First-principles data

orthorhombic MgRuO<sub>4</sub> (Pnc2) / DFT-r2SCAN / conventional cell volume (12 atoms) 125.9 Å³
orthorhombic NbIrSi<sub>2</sub> (Pmc2<sub>1</sub>) / PET-OMat-S (machine-learned potential) / unit-cell volume 118.4 Å³ / number of formula units Z 2
NbMo (Pm-3m) / optB88-vdW / cell volume V 33.91 Å³ / number of formula units Z 1
hexagonal actinium iodide (AcI<sub>3</sub>) (P6<sub>3</sub>/m) / r²SCAN+rVV10 / cell volume V (Z = 2) 334.5 Å³ / volume per atom 41.81 Å³
monoclinic Ti<sub>3</sub>MoC<sub>2</sub>N<sub>2</sub> (C2) / DFT-PBEsol / unit cell volume (16 atoms) 155.2 Å³
tetragonal Li<sub>2</sub>BeGeO<sub>4</sub> (I-4) / r²SCAN+rVV10 / cell volume (16 atoms) 147.5 Å³
monoclinic CdZn<sub>2</sub>Se<sub>3</sub> (Cc) / r²SCAN+rVV10 / volume of the conventional unit cell 582.0 Å³ / number of atoms in the cell 24 / volume per atom 24.25 Å³
β-mercury sulfide / revPBE / unit cell volume (8 atoms) 222.2 Å³